La8Ir3AuTe4 (space group R-3m) was studied in r²SCAN+rVV10, where its Drude plasma energy ħΩ_p equals 2.63 eV, its vF,rms equals 3.19 ×10⁵ m/s, its ρ0 × λ equals 26.2 ×10⁻¹⁶ Ω m², its lowest free-carrier plasma energy equals 2.59 eV, its largest intraband plasma frequency equals 2.65 eV and its resistivity scaling figure of merit ρλ for the best axis equals 24.7 ×10⁻¹⁶ Ω m².
Within vdW-DF-cx, Nb2 Si6 Ta1 (space group I212121, no. 24) (I212121 configuration, 33% heteroatomic pairs) (remark: doubtful: it includes the strain energy of another functional's geometry) is found to have an energy difference ΔE with respect to the C222 ordered configuration of 0.044 meV per atom.
Valence-band holes in Ag2 Ge3 Li3 (space group Pn-3m, no. 224) was studied in HSE06+SOC, where its maximum power factor divided by relaxation time at room temperature equals 8.3 ×10¹⁰ W/(m K² s), its maximum power factor divided by relaxation time at 600 K equals 9.3 ×10¹⁰ W/(m K² s) and its maximum power factor divided by relaxation time at 900 K equals 2.8 ×10¹⁰ W/(m K² s).
Within PBEsol+SOC, the Hf2 Mn1 Rh1 (110) surface (space group P4/mmm, no. 123) (thickness t = 4.5 Å) is found to have a net magnetization of 0.46 Bohr magnetons per atom.
Within r2SCAN, CaPdO3 (space group P6322) is found to have a r2SCAN Eg w/o SOC of 1.99 eV.
Within evGW@r²SCAN, Cs3 F1 S1 (space group Pm-3m, no. 221) (with the lattice vectors of Rb3SF) is found to have a calculated min. direct gap of 5.027 eV.
Within r2SCAN, Al3 Ca8 (space group P-1, no. 2) is found to have an average Bader volume of Ca of 18.9 Å3 and an average Bader volume of Al of 67.5 Å3.
a-GeAsSe (atomic ratio Ge:As:Se = 42:24:34) was studied in r²SCAN+rVV10 (remark: a learned potential made the glass), where its specific heat capacity in the harmonic approximation at 500 K equals 0.325 J/g·K and its specific heat capacity in the harmonic approximation at 600 K equals 0.327 J/g·K.
Within r2SCAN, La1 Pd1 Pt4 (space group P-6m2, no. 187) is found to have a resistivity–mean free path product along the worst axis of 16.3 ×10⁻¹⁶ Ω m².
Mn2Si2O7 (space group C2/m) was studied in r²SCAN+U, where its average Bader volume of Mn equals 8.9 Å3, its average Bader volume of Si equals 2.7 Å3 and its average Bader volume of O equals 14.1 Å3.
Cs1 Lu1 Se1 Te1 (space group R3m, no. 160) was studied in r²SCAN+D3(BJ)-ATM (remark: without LO-TO splitting), where its maximum zone-center phonon frequency (no LO-TO splitting) equals 162 cm⁻¹.
Within r2SCAN, Ga1 Mg3 Pt1 (space group P21/c, no. 14) is found to have a calculated band-gap energy (incl. SOC) of 0.00 eV.
α′-Ga2S3 (space group Cc, no. 9) was studied in HSE06, where its calculated bandgap energy equals 2.96 eV. In the lab, it shows a band gap of 3.2 eV.
Within r²SCAN+rVV10, C7H16ClN3SSn (space group P-1, no. 2) is found to have a mean net atomic charge of N from Bader analysis of -1.02 e, a mean net atomic charge of H from Bader analysis of 0.07 e, a mean net atomic charge of Sn from Bader analysis of 1.77 e, a mean net atomic charge of C from Bader analysis of 0.17 e, a mean net atomic charge of S from Bader analysis of -0.38 e and a mean net atomic charge of Cl from Bader analysis of -0.71 e.
Fe1 Mg30 Ni1 O32 (space group P4/mmm, no. 123) was studied in r²SCAN+U, where its electric field gradient Vzz at Ni equals 0.176 ×10²¹ V/m², its EFG asymmetry (Ni) equals 0.00, its absolute value of eQV_zz/h at the nickel nucleus equals 0.689 MHz, its highest Ni NQR frequency equals 0.345 MHz, its electric field gradient Vzz at Fe equals 18.7 ×10²¹ V/m² and its EFG asymmetry (Fe) equals 0.00.
Within r²SCAN+rVV10, AuSn4Te5 (space group I4/mmm) is found to have an average Bader volume of Au of 25.3 Å3, an average Bader volume of Sn of 24.8 Å3 and an average Bader volume of Te of 34.4 Å3.
Within r²SCAN+rVV10, the (0001) surface of Pb3Bi2Te6 (space group R-3m) is found to have a depth of the conduction band minimum below the vacuum level in semilocal DFT of 4.34 eV and an E_vac − E_VBM (semilocal DFT) of 5.18 eV.
Within r2SCAN, Hf3Zr2Ni2 (space group C2/m) is found to have an average Bader volume of Hf of 18.9 Å3, an average Bader volume of Zr of 18.1 Å3 and an average Bader volume of Ni of 20.6 Å3.
Ag2 Br8 K1 Nb1 (space group P-1, no. 2) was studied in r²SCAN+rVV10, where its effective hole mass 15° away from the [1−1−1] direction equals 1.3 m_0, its effective hole mass 5° away from the [01−1] direction equals 3.3 m_0 and its hole eff. mass (11° from a) equals 11 m_0.
Holes in tetragonal LaOCl (space group P4/nmm) was studied in r²SCAN+SOC, where its maximum power factor divided by relaxation time at room temperature equals 27 ×10¹⁰ W/(m K² s), its maximum power factor divided by relaxation time at 600 K equals 46 ×10¹⁰ W/(m K² s) and its maximum power factor divided by relaxation time at 900 K equals 53 ×10¹⁰ W/(m K² s).
Within PBE0, the Ge–Ti complex (Ge_Al–Ti_Al) in α-Al2O3 (space group R-3c, no. 167) is found to have a (1+/2+) charge transition level above the VBM of 3.99 eV, a (1−/1+) charge transition level above the VBM of 5.94 eV and a (2−/1−) charge transition level above the VBM of 7.09 eV.
In1 Mn2 Na3 S6 (space group P-1, no. 2) was studied in r²SCAN shifted to the HSE06 gap, where its refractive index n for 589 nm light polarised at 56° to the c axis equals 2.21, its refractive index n for 589 nm light polarised at 43° to the c axis equals 2.81 and its refractive index at 589 nm in a direction 32° from the a axis equals 3.24.
Li1 O4 Re1 (space group P-1, no. 2) was studied in HSE06, where its calculated bandgap energy equals 5.74 eV.
As1 I1 Sr2 (space group R-3m, no. 166) was studied in PBEsol, where its directional harmonic mean hole mass ⟨1/mh*⟩⁻¹ equals 0.571 m_0, its G_VRH equals 18.07 GPa, its E_Hill equals 44.98 GPa, its single-crystal elastic constant C11 equals 59.12 GPa and its single-crystal elastic constant C12 equals 16.98 GPa.
Ca10 F2 O24 P5 V1 (space group Pm, no. 6) was studied in r2SCAN, where its mean atomic volume equals 12.6 A^3/atom.
Al20 V2 Y1 (space group Fd-3m, no. 227) was studied in r2SCAN, where its mean net atomic charge of Y from Bader analysis equals 1.48 e, its mean net atomic charge of V from Bader analysis equals -0.41 e and its mean net atomic charge of Al from Bader analysis equals -0.03 e.
Within r²SCAN+U, As2 Fe1 In1 O8 (space group I-4m2, no. 119) is found to have a Fe RMS displacement per axis at 0 K of 0.044 Å, an In RMS displacement per axis at 0 K of 0.033 Å, an As RMS displacement per axis at 0 K of 0.034 Å and an O RMS displacement per axis at 0 K of 0.059 Å.
the ThO2(111)–Ti(0001) interface was studied in r²SCAN+rVV10 with HSE06 band edges, where its barrier height ΦBn equals 1.68 eV.
A substitutional N impurity at the O site (N_O) in low-temperature monoclinic BaBiO3 (space group P21/c, no. 14) (on the 4e position, fractional coordinates 0.19, 0.25, 0.46) was studied in r²SCAN with HSE06 band edges (remark: further charges may be stable), where its (1−/1+) charge transition level above the VBM equals 0.53 eV and its (1−/1+) charge transition level below the CBM equals 0.18 eV.
Within r²SCAN+U, F6 Fe1 Zr1 (space group P-1, no. 2) is found to have an electric field gradient Vzz at Fe of 19.8 ×10²¹ V/m², an EFG asymmetry (Fe) of 0.03, an electric field gradient Vzz at Zr of 2.96 ×10²¹ V/m², an EFG asymmetry (Zr) of 0.19, an absolute value of eQV_zz/h at the zirconium nucleus of 12.6 MHz and a highest Zr NQR frequency of 3.75 MHz.
Sr2V2OF10 (space group Cmce) was studied in r²SCAN+U, where its net magnetization equals 0.13 Bohr magnetons per atom.
H2 K1 Pt1 Rb1 (space group R3m, no. 160) was studied in HISS, where its calculated min. direct gap equals 3.343 eV.